{"formula": "Ba3Mo2O7", "sg": "I4/mmm", "xc": "r2SCAN+U", "min. optical phonon freq. (Γ point) [cm⁻¹]": 72}
{"formula": "FeNbO4", "sg": "C2/m", "xc": "r2SCAN+U", "min. optical phonon freq. (Γ point) [cm⁻¹]": 98}